DFT results

Within r2SCAN+rVV10 with HSE06 band edges, an oxygen vacancy defect in Na$_2$CaP$_2$S$_6$·8H$_2$O (C2/c) (8f (0.18, 0.17, 0.82)) (remark: further charges may be stable) is found to have a (+2/0) charge transition level above the VBM of 0.82 eV and a (+2/0) charge transition level below the CBM of 3.65 eV.

Within r2SCAN with HSE06 band edges, substitutional sulfur on the fluorine site in MoErO$_4$F (P2$_1$/c) (remark: further charges may be stable; 4f levels left out) is found to have a (+3/+1) charge transition level above the VBM of 2.35 eV and a (+3/+1) charge transition level below the CBM of 2.89 eV.

An interstitial hydrogen atom in half-Heusler PdYSb was studied in DD-RSH-CAM, where its (0/−1) charge transition level above the VBM equals 0.01 eV and its (0/−1) charge transition level below the CBM equals 0.27 eV.

Within r2SCAN with HSE06 band edges, substitutional lead on the bismuth site in rhombohedral perovskite AlBiO$_3$ (remark: further charges may be stable) is found to have a (+1/−1) charge transition level above the VBM of 1.22 eV and a (+1/−1) charge transition level below the CBM of 2.92 eV.